| Compound | Symmetry | System | Method | Remark | Calculated electronic band gap [eV] |
|---|---|---|---|---|---|
| intermetallic MgTa₂Ir₃ | No. 123 | - | r2SCAN | - | 0.0 |
| zinc manganese indium oxide (ZnMnIn₂O₆) | No. 146 | - | r2SCAN+U | - | 2.2 |
| PdF₂ (palladium(II) fluoride) | No. 14 | - | HSE06 | - | 2.9 |
| strontium cerium oxide (SrCe₂O₄) | No. 227 | - | HSE06 | - | 2.5 |
| NaHg₂GaSe₃S | No. 8 | - | GW (G₀W₀@HSE06) | - | 1.4 |
| hafnium zirconium cobalt arsenide (HfZrCoAs) | No. 11 | (100) surface, 9.9 Å thick layer | HISS | - | 0.0 |
| C₁₃H₁₂Br₂N₂Zn | No. 2 | - | HSE06 | - | 2.5 |
| Sn₄Cd₂S₃Te₃ | No. 10 | keeping the Sn₄Ge₂S₃Te₃ lattice | B3PW91 | doubtful | 0.4 |